r²SCAN+rVV10 with HSE06 band edges predicts that antisite In on the Li sublattice in InLiK2As2 (#64) (remark: further charges may be stable) has a ZPL energy for hole capture by the +1 charge state of 1.14 eV, a relaxation energy for hole capture in charge state +1 of 0.27 eV, an average vibrational quantum for hole capture by a center of charge +1 of 20 meV, a lower bound on the Huang–Rhys factor S for hole capture in charge state +1 of 13.5, a classical energy barrier for hole capture by multiphonon emission at charge +1 of 0.71 eV and a luminescence peak if a centre of charge +1 captures a hole radiatively of 0.87 eV.
r²SCAN with HSE06 band edges gives a missing Ge atom in double perovskite MgLa2GeO6 (remark: further charges may be stable) a zero-phonon line energy E_ZPL for capture of an electron by the defect with charge -3 of 4.20 eV, a relaxation energy for electron capture in charge state -3 of 1.06 eV, an average phonon energy ⟨ħω⟩ for electron trapping at a defect of charge -3 of 49 meV, a lower limit of the Huang-Rhys parameter for electron capture at q = -3 of 21.8, a classical electron capture barrier ΔE_b (initial charge -3) of 2.32 eV and an emission peak energy for radiative electron capture in charge state -3 of 3.14 eV.
r²SCAN with HSE06 band edges predicts that Al incorporated on the Si sublattice in BaSi4O9 (#150) (1a position with (x, y, z) = (0, 0, 0)) has a zero-phonon line energy E_ZPL for capture of an electron by the defect with charge 0 of 4.85 eV, a relaxation energy for electron capture in charge state 0 of 1.54 eV, an average phonon energy ⟨ħω⟩ for electron trapping at a defect of charge 0 of 76 meV, a lower limit of the Huang-Rhys parameter for electron capture at q = 0 of 20.4, a classical electron capture barrier ΔE_b (initial charge 0) of 1.77 eV and an emission peak energy for radiative electron capture in charge state 0 of 3.31 eV.
r²SCAN with HSE06 band edges predicts that Mg incorporated on the In sublattice in InScO3 (#148) (remark: further charges may be stable) has a zero-phonon line energy E_ZPL for capture of an electron by the defect with charge 0 of 3.84 eV, a relaxation energy for electron capture in charge state 0 of 1.13 eV, an average phonon energy ⟨ħω⟩ for electron trapping at a defect of charge 0 of 53 meV, a lower limit of the Huang-Rhys parameter for electron capture at q = 0 of 21.5, a classical electron capture barrier ΔE_b (initial charge 0) of 1.62 eV and an emission peak energy for radiative electron capture in charge state 0 of 2.71 eV.
r²SCAN+rVV10 with HSE06 band edges gives N incorporated on the Se sublattice in Pd3Rb2Se4 (#70) a ZPL energy for hole capture by the -1 charge state of 0.99 eV, a relaxation energy for hole capture in charge state -1 of 0.40 eV, an average vibrational quantum for hole capture by a center of charge -1 of 37 meV, a classical energy barrier for hole capture by multiphonon emission at charge -1 of 0.22 eV, a luminescence peak if a centre of charge -1 captures a hole radiatively of 0.59 eV and a FWHM at room temperature of the luminescence from hole capture by a centre of charge -1 of 0.37 eV.
r²SCAN with HSE06 band edges predicts that Ta incorporated on the Al sublattice in AlN has a ZPL energy for hole capture by the +1 charge state of 3.46 eV, a relaxation energy for hole capture in charge state +1 of 0.82 eV, an average vibrational quantum for hole capture by a center of charge +1 of 86 meV, a lower bound on the Huang–Rhys factor S for hole capture in charge state +1 of 9.5, a classical energy barrier for hole capture by multiphonon emission at charge +1 of 2.14 eV and a luminescence peak if a centre of charge +1 captures a hole radiatively of 2.64 eV.
r²SCAN with HSE06 band edges gives antisite Ag on the In sublattice in AgInS2O8 (#12) (remark: further charges may be stable) a zero-phonon line energy E_ZPL for capture of an electron by the defect with charge -1 of 1.50 eV, a relaxation energy for electron capture in charge state -1 of 1.17 eV, an average phonon energy ⟨ħω⟩ for electron trapping at a defect of charge -1 of 74 meV, a lower limit of the Huang-Rhys parameter for electron capture at q = -1 of 15.9 and a classical electron capture barrier ΔE_b (initial charge -1) of 0.02 eV.
r²SCAN+rVV10 with HSE06 band edges gives N on S's site in CsKZrS3 (C2/c) (site 8f at 0.22 0.04 0.5) a zero-phonon line energy E_ZPL for capture of an electron by the defect with charge 0 of 2.01 eV, a relaxation energy for electron capture in charge state 0 of 0.83 eV, an average phonon energy ⟨ħω⟩ for electron trapping at a defect of charge 0 of 27 meV, a lower limit of the Huang-Rhys parameter for electron capture at q = 0 of 30.8, a classical electron capture barrier ΔE_b (initial charge 0) of 0.42 eV and an emission peak energy for radiative electron capture in charge state 0 of 1.18 eV.
HSE06 gives Zr on Sc's site in wolframite-type ScNbO4 (P2/c) (remark: further charges may be stable) a ZPL energy for hole capture by the 0 charge state of 4.45 eV, a relaxation energy for hole capture in charge state 0 of 0.92 eV, an average vibrational quantum for hole capture by a center of charge 0 of 84 meV, a lower bound on the Huang–Rhys factor S for hole capture in charge state 0 of 11.0, a classical energy barrier for hole capture by multiphonon emission at charge 0 of 3.38 eV and a luminescence peak if a centre of charge 0 captures a hole radiatively of 3.53 eV.
r²SCAN with HSE06 band edges predicts that antisite Sc on the W sublattice in WScN3 (#11) (remark: further charges may be stable) has a zero-phonon line energy E_ZPL for capture of an electron by the defect with charge -2 of 1.33 eV, a relaxation energy for electron capture in charge state -2 of 0.61 eV, an average phonon energy ⟨ħω⟩ for electron trapping at a defect of charge -2 of 57 meV, a lower limit of the Huang-Rhys parameter for electron capture at q = -2 of 10.8, a classical electron capture barrier ΔE_b (initial charge -2) of 0.21 eV and an emission peak energy for radiative electron capture in charge state -2 of 0.71 eV.
HSE06 gives Mg in an interstitial position in alpha-Si3N4 (remark: further charges may be stable) a ZPL energy for hole capture by the +1 charge state of 4.52 eV, a relaxation energy for hole capture in charge state +1 of 1.00 eV, an average vibrational quantum for hole capture by a center of charge +1 of 66 meV, a lower bound on the Huang–Rhys factor S for hole capture in charge state +1 of 15.1, a classical energy barrier for hole capture by multiphonon emission at charge +1 of 3.10 eV and a luminescence peak if a centre of charge +1 captures a hole radiatively of 3.52 eV.
r²SCAN+rVV10 with HSE06 band edges gives Cd vacancy in HgCd3Te4 (P-4m2) (site 2f at 0.5 0.5 0.25) a zero-phonon line energy E_ZPL for capture of an electron by the defect with charge +2 of 0.57 eV and a relaxation energy for electron capture in charge state +2 of 1.16 eV.
r²SCAN with HSE06 band edges gives interstitial H in Ba2CaPd3O6 (Fmmm) (remark: further charges may be stable) a ZPL energy for hole capture by the 0 charge state of 1.78 eV.
r²SCAN with HSE06 band edges predicts that O vacancy in Sc11Nb3O24 (P1) (site 1a at 0.47 0.15 0.01) (remark: further charges may be stable) has a ZPL energy for hole capture by the +1 charge state of 3.83 eV, a relaxation energy for hole capture in charge state +1 of 1.11 eV, an average vibrational quantum for hole capture by a center of charge +1 of 58 meV, a lower bound on the Huang–Rhys factor S for hole capture in charge state +1 of 19.1, a classical energy barrier for hole capture by multiphonon emission at charge +1 of 1.68 eV and a luminescence peak if a centre of charge +1 captures a hole radiatively of 2.73 eV.
r²SCAN with HSE06 band edges gives H in an interstitial position in NbLi7O6 (#146) (remark: further charges may be stable; The perfect crystal gains by a distortion that a defect or a carrier set off in another calculation, so it is probably unstable at 0 K, and these numbers are for the undistorted form) a ZPL energy for hole capture by the -1 charge state of 4.23 eV, a relaxation energy for hole capture in charge state -1 of 2.83 eV, a luminescence peak if a centre of charge -1 captures a hole radiatively of 1.39 eV and a FWHM at room temperature of the luminescence from hole capture by a centre of charge -1 of 0.99 eV.
r²SCAN with HSE06 band edges predicts that Mg on Al's site in AlAsO4 (P3121) (remark: further charges may be stable) has a zero-phonon line energy E_ZPL for capture of an electron by the defect with charge 0 of 3.97 eV, a relaxation energy for electron capture in charge state 0 of 1.37 eV, an average phonon energy ⟨ħω⟩ for electron trapping at a defect of charge 0 of 70 meV, a lower limit of the Huang-Rhys parameter for electron capture at q = 0 of 19.5, a classical electron capture barrier ΔE_b (initial charge 0) of 1.23 eV and an emission peak energy for radiative electron capture in charge state 0 of 2.60 eV.
r²SCAN with HSE06 band edges gives In incorporated on the Cd sublattice in CdSO4·H2O (#14) a ZPL energy for hole capture by the -1 charge state of 4.12 eV, a relaxation energy for hole capture in charge state -1 of 1.62 eV, an average vibrational quantum for hole capture by a center of charge -1 of 67 meV, a lower bound on the Huang–Rhys factor S for hole capture in charge state -1 of 24.2, a classical energy barrier for hole capture by multiphonon emission at charge -1 of 0.97 eV and a luminescence peak if a centre of charge -1 captures a hole radiatively of 2.50 eV.
r²SCAN with HSE06 band edges predicts that N on O's site in YB3O6 (Ibam) (site 16k at 0.15 0.4 0.15) has a zero-phonon line energy E_ZPL for capture of an electron by the defect with charge 0 of 4.10 eV, a relaxation energy for electron capture in charge state 0 of 1.45 eV, an average phonon energy ⟨ħω⟩ for electron trapping at a defect of charge 0 of 101 meV, a classical electron capture barrier ΔE_b (initial charge 0) of 1.21 eV, an emission peak energy for radiative electron capture in charge state 0 of 2.65 eV and an emission FWHM at room temperature for electron capture in charge state 0 of 0.92 eV.
r²SCAN with HSE06 band edges predicts that interstitial H in Ba2HfTiO6 (P4mm) (remark: further charges may be stable) has a ZPL energy for hole capture by the 0 charge state of 3.46 eV, a relaxation energy for hole capture in charge state 0 of 0.84 eV, an average vibrational quantum for hole capture by a center of charge 0 of 82 meV, a lower bound on the Huang–Rhys factor S for hole capture in charge state 0 of 10.3, a classical energy barrier for hole capture by multiphonon emission at charge 0 of 2.02 eV and a luminescence peak if a centre of charge 0 captures a hole radiatively of 2.61 eV.
r²SCAN with HSE06 band edges predicts that S on F's site in GaF3 (R-3c) (remark: further charges may be stable) has a ZPL energy for hole capture by the -1 charge state of 5.62 eV, a relaxation energy for hole capture in charge state -1 of 1.42 eV, an average vibrational quantum for hole capture by a center of charge -1 of 51 meV, a lower bound on the Huang–Rhys factor S for hole capture in charge state -1 of 27.8, a classical energy barrier for hole capture by multiphonon emission at charge -1 of 3.10 eV and a luminescence peak if a centre of charge -1 captures a hole radiatively of 4.20 eV.
r²SCAN+rVV10 with HSE06 band edges gives Li incorporated on the Sr sublattice in SrRa2Se3 (#164) (remark: further charges may be stable) a zero-phonon line energy E_ZPL for capture of an electron by the defect with charge 0 of 2.22 eV, a relaxation energy for electron capture in charge state 0 of 0.50 eV, an average phonon energy ⟨ħω⟩ for electron trapping at a defect of charge 0 of 17 meV, a lower limit of the Huang-Rhys parameter for electron capture at q = 0 of 29.9, a classical electron capture barrier ΔE_b (initial charge 0) of 1.47 eV and an emission peak energy for radiative electron capture in charge state 0 of 1.72 eV.
r²SCAN with HSE06 band edges gives K incorporated on the Ba sublattice in Ba2CaB2O6 (#12) (remark: further charges may be stable) a zero-phonon line energy E_ZPL for capture of an electron by the defect with charge 0 of 4.68 eV, a relaxation energy for electron capture in charge state 0 of 1.09 eV, an average phonon energy ⟨ħω⟩ for electron trapping at a defect of charge 0 of 80 meV, a lower limit of the Huang-Rhys parameter for electron capture at q = 0 of 13.6, a classical electron capture barrier ΔE_b (initial charge 0) of 2.96 eV and an emission peak energy for radiative electron capture in charge state 0 of 3.59 eV.
r²SCAN+rVV10 with HSE06 band edges predicts that interstitial O in cubic antiperovskite K3OI (remark: further charges may be stable) has a ZPL energy for hole capture by the -1 charge state of 1.84 eV and a relaxation energy for hole capture in charge state -1 of 1.97 eV.
r²SCAN+rVV10 with HSE06 band edges gives Ge incorporated on the P sublattice in CaSrP2 (#189) (Wyckoff position 2e at (0, 0, 0.19)) a ZPL energy for hole capture by the -1 charge state of 0.57 eV, a relaxation energy for hole capture in charge state -1 of 0.21 eV, an average vibrational quantum for hole capture by a center of charge -1 of 29 meV, a lower bound on the Huang–Rhys factor S for hole capture in charge state -1 of 7.4, a classical energy barrier for hole capture by multiphonon emission at charge -1 of 0.15 eV and a luminescence peak if a centre of charge -1 captures a hole radiatively of 0.36 eV.
r²SCAN with HSE06 band edges predicts that Cs on Cd's site in CsCdP3O9 (Pnma) (remark: further charges may be stable) has a zero-phonon line energy E_ZPL for capture of an electron by the defect with charge 0 of 4.57 eV, a relaxation energy for electron capture in charge state 0 of 1.53 eV, an average phonon energy ⟨ħω⟩ for electron trapping at a defect of charge 0 of 80 meV, a classical electron capture barrier ΔE_b (initial charge 0) of 1.51 eV, an emission peak energy for radiative electron capture in charge state 0 of 3.04 eV and an emission FWHM at room temperature for electron capture in charge state 0 of 0.86 eV.
r²SCAN with HSE06 band edges predicts that V on Ca's site in Ca2AgBiS4 (Fmm2) has a zero-phonon line energy E_ZPL for capture of an electron by the defect with charge +1 of 0.80 eV, a relaxation energy for electron capture in charge state +1 of 0.37 eV, an average phonon energy ⟨ħω⟩ for electron trapping at a defect of charge +1 of 28 meV, a lower limit of the Huang-Rhys parameter for electron capture at q = +1 of 13.2, a classical electron capture barrier ΔE_b (initial charge +1) of 0.13 eV and an emission peak energy for radiative electron capture in charge state +1 of 0.43 eV.
r²SCAN with HSE06 band edges gives interstitial Li in M-Ta3LiO8 (remark: further charges may be stable) a ZPL energy for hole capture by the 0 charge state of 4.57 eV, a relaxation energy for hole capture in charge state 0 of 0.62 eV, an average vibrational quantum for hole capture by a center of charge 0 of 91 meV, a lower bound on the Huang–Rhys factor S for hole capture in charge state 0 of 6.8, a classical energy barrier for hole capture by multiphonon emission at charge 0 of 6.27 eV and a luminescence peak if a centre of charge 0 captures a hole radiatively of 3.95 eV.
r²SCAN with HSE06 band edges gives N on O's site in ZnO (P63mc) (site 2b at 1/3 2/3 0.96) (remark: further charges may be stable) a ZPL energy for hole capture by the -1 charge state of 1.65 eV, a relaxation energy for hole capture in charge state -1 of 0.40 eV, an average vibrational quantum for hole capture by a center of charge -1 of 52 meV, a lower bound on the Huang–Rhys factor S for hole capture in charge state -1 of 7.7, a classical energy barrier for hole capture by multiphonon emission at charge -1 of 0.98 eV and a luminescence peak if a centre of charge -1 captures a hole radiatively of 1.25 eV.
r²SCAN with HSE06 band edges predicts that interstitial O in Al2Ge2O7 (#15) has a ZPL energy for hole capture by the -2 charge state of 2.85 eV, a relaxation energy for hole capture in charge state -2 of 1.24 eV and a luminescence peak if a centre of charge -2 captures a hole radiatively of 1.61 eV.
r²SCAN with HSE06 band edges predicts that interstitial Zr in cubic ZrOS has a zero-phonon line energy E_ZPL for capture of an electron by the defect with charge +3 of 1.80 eV, a relaxation energy for electron capture in charge state +3 of 0.27 eV, an average phonon energy ⟨ħω⟩ for electron trapping at a defect of charge +3 of 47 meV, a lower limit of the Huang-Rhys parameter for electron capture at q = +3 of 5.8, a classical electron capture barrier ΔE_b (initial charge +3) of 2.17 eV and an emission peak energy for radiative electron capture in charge state +3 of 1.53 eV.
r²SCAN+rVV10 with HSE06 band edges predicts that a missing Cd atom in Cd2MgSe2S (#36) has a zero-phonon line energy E_ZPL for capture of an electron by the defect with charge -1 of 1.02 eV, a relaxation energy for electron capture in charge state -1 of 0.47 eV, an average phonon energy ⟨ħω⟩ for electron trapping at a defect of charge -1 of 20 meV, a lower limit of the Huang-Rhys parameter for electron capture at q = -1 of 23.2, a classical electron capture barrier ΔE_b (initial charge -1) of 0.16 eV and an emission peak energy for radiative electron capture in charge state -1 of 0.55 eV.
r²SCAN with HSE06 band edges gives Sb on Ag's site in alpha-AgSbS2 (C2/c) (site 4e at 0 0.49 0.25) a zero-phonon line energy E_ZPL for capture of an electron by the defect with charge +1 of 1.16 eV, a relaxation energy for electron capture in charge state +1 of 0.81 eV, an average phonon energy ⟨ħω⟩ for electron trapping at a defect of charge +1 of 10 meV, a lower limit of the Huang-Rhys parameter for electron capture at q = +1 of 82.4 and a classical electron capture barrier ΔE_b (initial charge +1) of 0.04 eV.